We ran r²SCAN on Hf₆CoP₂ (P6̄2m) and found that its C11 is 265 GPa, its C12 is 97.9 GPa, its C13 is 99.8 GPa, its C33 is 245 GPa and its C44 is 111 GPa. When BaCr₂(P₂O₇)₂ (P1̄) is calculated with r²SCAN+U, the C11 is 180 GPa, the C12 is 37.7 GPa, the C13 is 6.3 GPa, the C22 is 184 GPa, the C23 is 7.6 GPa and the C33 is 122 GPa. We ran r²SCAN+rVV10 on CaLaAsSe (R3m) and found that its C11 is 110 GPa, its C12 is 31.8 GPa, its C13 is 37.8 GPa, its C33 is 91.2 GPa, its C44 is 43.3 GPa and its C14 is 10.5 GPa. We ran r²SCAN on strontium tellurite (SrTeO₃) (C2) and found that its C44 is 18.9 GPa, its C55 is 15.9 GPa, its C66 is 21.1 GPa, its C15 is 2.1 GPa, its C25 is -2.1 GPa and its C35 is 3.2 GPa. We ran r²SCAN on Ba₈Sr₂Zn (Immm) and found that its C44 is 2.1 GPa, its C55 is 8.1 GPa and its C66 is 3.2 GPa. When Cu₃MnO₆ (P2₁/c) is calculated with r²SCAN+U, the C44 is 46.7 GPa, the C55 is 81.9 GPa, the C66 is 84.9 GPa, the C15 is 19.9 GPa, the C25 is 6.7 GPa and the C35 is 18.4 GPa. We ran r²SCAN on SrAg₂SiSe₂S₂ (C2) and found that its C44 is 17.7 GPa, its C55 is 19.8 GPa, its C66 is 20.3 GPa, its C15 is -12.4 GPa, its C25 is -5.3 GPa and its C35 is -11.0 GPa. When LaAg (Cmcm) is calculated with r²SCAN, the C11 is 55.6 GPa, the C12 is 47.5 GPa, the C13 is 36.6 GPa, the C22 is 69.2 GPa, the C23 is 48.7 GPa and the C33 is 71.1 GPa. We ran r²SCAN+rVV10 on C₁₆H₁₂CdN₆O₄ (C2/c) and found that its C46 is -2.9 GPa. When NbAsSe₅ (P2₁/m) is calculated with r²SCAN+rVV10, the C11 is 53.9 GPa, the C12 is 19.0 GPa, the C13 is 10.6 GPa, the C22 is 114 GPa, the C23 is 12.4 GPa and the C33 is 67.1 GPa. We ran r²SCAN on GdRhSi (Pnma) and found that its C44 is 83.0 GPa, its C55 is 59.8 GPa and its C66 is 78.0 GPa. We ran r²SCAN on Y2CoNi (Amm2) and found that its C11 is 114 GPa, its C12 is 57.6 GPa, its C13 is 53.0 GPa, its C22 is 104 GPa, its C23 is 54.6 GPa and its C33 is 74.6 GPa.